DFT results

Within r²SCAN+D3(BJ), NaMg2InSe3S [Cm, No. 8] (remark: doubtful: it includes the strain energy of another functional's geometry) is found to have a mixing enthalpy with respect to I-42m NaMg2InSe4 and I-42m NaMg2InS4 of 1.568 meV atom⁻¹.